Computed values

Compound & Space group & Functional & Interband imaginary permittivity ε″ at 3 eV & Interband imaginary permittivity ε″ at 5 eV \\
\hline
SnAlCu6 & Pmm2, no. 25 & r2SCAN & 14 & 6.6 \\